MgIr$_{2}$Pt [Imm2] by r²SCAN -> unit cell volume (8 atoms) 117.6 Å³
Mg$_{4}$Sb$_{2}$O$_{9}$ [P-3c1] by HSE06 -> cell volume V (Z = 2) 322.2 Å³
LaAg2HgSi [I4mm] by PET-OMat-S (machine-learned potential) -> volume of the conventional unit cell (Z = 2) 223.6 Å³
Lu2NBi [P4/nmm] by r²SCAN -> cell volume (8 atoms) 174.4 Å³
W3Ni [Cmmm] by r²SCAN -> unit-cell volume (8 atoms) 116.7 Å³
HfSi$_{5}$C$_{6}$ [P3m1] by PET-OMAD-S+D3(BJ) (machine-learned potential) -> cell volume (Z = 1) 132.2 Å³
β-dimolybdenum nitride by PBE -> conventional cell volume (12 atoms) 145.1 Å³, volume per atom 12.09 Å³
SrMnCl$_{6}$ [R3] by r²SCAN+U -> cell volume (hexagonal axes) 631.7 Å³, number of formula units Z 3, volume per atom 26.32 Å³
PbRuTeO$_{6}$ [P312] by HISS -> conventional cell volume (9 atoms) 126.7 Å³
Hf3ZrW2N6 [R3] by r²SCAN -> unit-cell volume (hexagonal axes) 407.6 Å³, number of atoms in the cell 36
YPt$_{2}$Ni$_{3}$ [P6/mmm] by PET-OMat-S (machine-learned potential) -> volume of the unit cell 93.33 Å³, number of formula units Z 1
SnTi3O8 [P3m1] by GFN1-xTB (tight binding) -> cell volume 269.7 Å³, number of formula units Z 1
tetragonal Li2CuInAs2 [I-42d, No. 122] by r²SCAN+rVV10 -> unit cell volume 434.9 Å³, number of formula units Z 4
RbInH$_{2}$O$_{2}$ [Amm2] by rev-vdW-DF2 -> cell volume (Z = 2) 197.4 Å³, volume per atom 16.45 Å³
C8H18N4O4 [P21/c] by r²SCAN+rVV10 -> unit-cell volume (Z = 2) 532.4 Å³
Ga$_{5}$PAs$_{3}$Sb [Imm2] by HSE12s+SOC -> unit cell volume (20 atoms) 469.2 Å³
Sc$_{4}$HfZrO$_{10}$ [Amm2] by PBE -> conventional cell volume 439.4 Å³, number of atoms in the cell 32
RaVO$_{3}$ [P6$_{3}$/mmc] by r²SCAN -> unit cell volume (Z = 4) 272.2 Å³, volume per atom 13.61 Å³
Mg$_{2}$PN$_{3}$ [Cmc2$_{1}$] by N12 -> volume of the unit cell (Z = 4) 251.5 Å³
Sr2CdInBi4 [I-4m2] by PET-OMAD-S (machine-learned potential) -> volume of the unit cell 476.7 Å³, number of formula units Z 2, volume per atom 29.79 Å³
Au$_{2}$Al [Fm-3m] by PBEsol -> unit cell volume 216.9 Å³, number of formula units Z 4
Mg4Se3S [R3m] by r²SCAN+rVV10 -> volume of the unit cell (hexagonal axes) 602.9 Å³, number of atoms in the cell 24
rocksalt common salt [Fm-3m] by r²SCAN+rVV10 -> cell volume V (Z = 4) 172.6 Å³
diamond cubic elemental silicon [Fd-3m] by PBE -> conventional cell volume 163.2 Å³, number of atoms in the cell 8, volume per atom 20.40 Å³